First-principles data

* As<sub>2</sub>Te (space group P-3m1): r2SCAN+D4 width of the hyperbolic range of photon energy 0.00 eV, chroma C* 5, lightness L* 87, redness a* 1, yellowness b* -5, share of sunlight that a flat surface absorbs 32 %